Q: What does r²SCAN give for rhombohedral La4Zn2Al (R-3m, No. 166)?
A: The ωp is 2.08 eV, the root mean square (RMS) electron velocity on the Fermi surface is 2.63 ×10⁵ m/s, the ρ0 × λ is 32.9 ×10⁻¹⁶ Ω m², the minimum plasma energy ħω_p is 1.83 eV, the largest intraband plasma frequency is 2.19 eV and the resistivity–mean free path product along the best axis is 29.6 ×10⁻¹⁶ Ω m².